Computed values

- CoNi$_{2}$Te$_{2}$ (space group Ibam), (010) face, 5.2 Å thick film: PBEsol+DMFT γ$_{el}$ 28.125 mJ/(mol K²)
- ScInNb$_{2}$O$_{8}$ (space group P2): r2SCAN average linear CTE at 300 K 4.043 ppm/K, Grüneisen parameter at 300 K 0.823, C$_{P}$(T = 300 K) 226.3 J/(mol K), entropy S at T = 298.15 K 213.5 J/(mol K)